First-principles data

Q: What does r²SCAN give for ZnCd3S4 (P63mc, #186)?
A: The unit cell volume is 381.1 Å³, the number of formula units Z is 2 and the volume per atom is 23.82 Å³.

Task: estimate the r²SCAN result for Sc2SiTe (R-3m, #166).
Answer: unit cell volume (hexagonal axes) 277.9 Å³, number of atoms in the cell 12 and volume per atom 23.16 Å³

Q: What does r2SCAN+rVV10 give for Ag2HgSiTe4 (I-4, #82)?
A: The unit cell volume is 496.6 Å³, the number of atoms in the cell is 16 and the volume per atom is 31.04 Å³.

Q: What does r²SCAN give for Ba2Au4Ga3Si (P-4m2)?
A: The unit cell volume (10 atoms) is 225.2 Å³.